{"compound": "rhombohedral Pt4Ni3", "space_group": "#146", "system": "spin polarization neglected", "method": "TM", "remark": "doubtful: it includes the strain energy of another functional's geometry", "ΔE relative to the ferromagnetic (FM) start [meV per Ni atom]": 64.39}